Q: What does GGA-PBEsol give for Tl2TaSCl5 (I4mm)?
A: The unit cell volume is 467.5 Å³ and the number of atoms in the cell is 18.

Task: estimate the r²SCAN result for monoclinic Na₂GdOsO₆ (#12).
Answer: conventional cell volume 258.8 Å³ and number of atoms in the cell 20

Q: What does GGA-PBE give for tetragonal Cd₃SnTe₄ (#139)?
A: The conventional cell volume is 946.1 Å³ and the number of atoms in the cell is 32.

Task: estimate the SevenNet-l3i5 (machine-learned potential) result for Ge3Sn3N8 (R-3m).
Answer: unit-cell volume (hexagonal axes) 503.8 Å³, number of atoms in the cell 42 and volume per atom 12.00 Å³

Q: What does PET-OMAD-S+D3(BJ) (machine-learned potential) give for AlGaN2 (R-3m)?
A: The conventional cell volume (hexagonal axes, 12 atoms) is 104.2 Å³.

Q: What does r²SCAN give for hexagonal Na₂Ag₂GeSn (#187)?
A: The cell volume V is 124.7 Å³ and the number of formula units Z is 1.

Task: estimate the GGA-PBEsol result for Rh6GeSiAs2 (Amm2).
Answer: unit cell volume 316.2 Å³ and number of formula units Z 2

Task: estimate the r²SCAN result for triclinic TiGe₃ (#2).
Answer: volume of the conventional unit cell 1408 Å³ and number of formula units Z 20

Task: estimate the PET-OMat-S (machine-learned potential) result for tetragonal CsKAgSbCl₆ (#131).
Answer: unit-cell volume (Z = 2) 632.6 Å³

Task: estimate the GGA-PBEsol result for orthorhombic NbIr₂Co (#38).
Answer: unit cell volume 220.3 Å³ and number of formula units Z 4

Task: estimate the GGA-PBEsol result for orthorhombic NbNiSi (#74).
Answer: cell volume 154.2 Å³ and number of formula units Z 4

Task: estimate the r²SCAN result for hexagonal ScHf₃C₂Te₂ (#187).
Answer: conventional cell volume (Z = 2) 282.6 Å³

Q: What does r²SCAN give for orthorhombic Ba₂PtCuAl₄ (#38)?
A: The unit cell volume is 385.5 Å³, the number of atoms in the cell is 16 and the volume per atom is 24.09 Å³.

Q: What does MACE-MPA-0 (machine-learned potential) give for HfZrTiO6 (P3m1)?
A: The volume of the unit cell (Z = 1) is 95.24 Å³.

Task: estimate the HSE result for beta-TaNO (#14).
Answer: volume of the unit cell (12 atoms) 127.3 Å³

Task: estimate the r²SCAN+rVV10 result for tetragonal In₄Sb₃Se (#121).
Answer: volume of the unit cell (16 atoms) 551.4 Å³

Task: estimate the r²SCAN result for orthorhombic Be₄H₇F (#31).
Answer: volume of the conventional unit cell 211.7 Å³ and number of atoms in the cell 24

Q: What does PET-OMat-S (machine-learned potential) give for orthorhombic CaSi₃Ge (#42)?
A: The volume of the unit cell is 393.4 Å³, the number of formula units Z is 4 and the volume per atom is 19.67 Å³.

Task: estimate the r²SCAN result for Cu2Be2O5 (C2).
Answer: cell volume 932.0 Å³, number of atoms in the cell 108 and volume per atom 8.630 Å³

Q: What does r²SCAN give for orthorhombic LiAu₂Sn₂ (#59)?
A: The conventional cell volume is 212.2 Å³, the number of atoms in the cell is 10 and the volume per atom is 21.22 Å³.

Q: What does r²SCAN give for orthorhombic ordered Cd₀.₂₅Zn₀.₇₅Se (#25)?
A: The unit cell volume (8 atoms) is 193.1 Å³.

Q: What does GGA-PBEsol give for orthorhombic HfZrTi₂N₄ (#47)?
A: The conventional cell volume is 84.70 Å³ and the number of formula units Z is 1.

Task: estimate the PET-OMat-S (machine-learned potential) result for monoclinic Ba₄PtPd (#12).
Answer: cell volume V 567.8 Å³ and number of formula units Z 2

Task: estimate the r²SCANh result for orthorhombic Na₂CdS₂ (#72).
Answer: cell volume 471.6 Å³ and number of atoms in the cell 20

Task: estimate the r²SCAN result for monoclinic Ti₆CoNi₅ (#12).
Answer: unit cell volume 324.9 Å³, number of atoms in the cell 24 and volume per atom 13.54 Å³

Task: estimate the r²SCAN result for Ta2Co21B6 (Fm-3m).
Answer: unit cell volume 1139 Å³ and number of atoms in the cell 116

Task: estimate the r²SCAN result for rhombohedral Ga₃AlN₄ (#160).
Answer: cell volume (hexagonal axes) 267.3 Å³ and number of formula units Z 3

Task: estimate the r²SCAN result for monoclinic Pd₄Cu₃InSn (#8).
Answer: cell volume (Z = 2) 269.1 Å³ and volume per atom 14.95 Å³

Q: What does r²SCAN+rVV10 give for tetragonal K₂PtF₄ (#123)?
A: The unit-cell volume is 123.5 Å³ and the number of atoms in the cell is 7.

Q: What does r²SCAN give for tetragonal ZnAl₂Se₄ (#111)?
A: The unit-cell volume (Z = 1) is 167.5 Å³.

Task: estimate the LDA result for hexagonal Pb₅HgS₆ (#187).
Answer: unit-cell volume (Z = 1) 346.9 Å³

Q: What does r²SCAN+rVV10 give for Au2IBr (P-421m)?
A: The cell volume V is 235.8 Å³ and the number of atoms in the cell is 8.